PBEsol, harmonic run on tetragonal CsBiOSe (space group No. 129) finished: lowest phonon gap edge ratio ω_top/ω_bottom in PBEsol (1 for a gapless spectrum) = 1.08, harmonic ZPVE at the GGA-PBEsol level = 25.1 meV atom⁻¹, vibrational entropy at 298 K (PBEsol) = 182.0 J/(mol K), vibrational heat capacity at 298 K from PBEsol harmonic phonon calculations = 94.0 J/(mol K)